C13H10ClFO3S2 (space group P-1)
functional: r2SCAN+rVV10
number of electrons in occupied 3p states per S atom: 3.8
centre of gravity of the occupied S 3p states with respect to the top of the valence band: -3.31 eV
number of electrons in occupied 3p states per Cl atom: 5.0
centre of gravity of the occupied Cl 3p states with respect to the top of the valence band: -3.48 eV
number of electrons in occupied 2p states per F atom: 5.2
centre of gravity of the occupied F 2p states with respect to the top of the valence band: -6.26 eV

C19H17BrO2 (space group P2_1)
functional: r2SCAN+rVV10
number of electrons in occupied 2p states per C atom: 2.8
centre of gravity of the occupied C 2p states with respect to the top of the valence band: -4.35 eV
number of electrons in occupied 1s states per H atom: 0.7
centre of gravity of the occupied H 1s states with respect to the top of the valence band: -4.95 eV
number of electrons in occupied 2p states per O atom: 4.5
centre of gravity of the occupied O 2p states with respect to the top of the valence band: -3.57 eV

Zn2FeLa5 (space group Pbam)
functional: r2SCAN
number of electrons in occupied 5d states per La atom: 2.5
centre of gravity of the occupied La 5d states with respect to the Fermi energy: -1.30 eV
number of electrons in occupied 4f states per La atom: 0.2
centre of gravity of the occupied La 4f states with respect to the Fermi energy: -0.93 eV
number of electrons in occupied 3d states per Fe atom: 6.7
centre of gravity of the occupied Fe 3d states with respect to the Fermi energy: -2.02 eV

Sn2SrTe3 (space group Pmc2_1)
functional: r2SCAN+rVV10
number of electrons in occupied 5s states per Sn atom: 1.9
centre of gravity of the occupied Sn 5s states with respect to the top of the valence band: -6.20 eV
number of electrons in occupied 5p states per Sn atom: 2.0
number of electrons in occupied 5s states per Te atom: 1.8
centre of gravity of the occupied Te 5s states with respect to the top of the valence band: -11.09 eV
number of electrons in occupied 5p states per Te atom: 4.6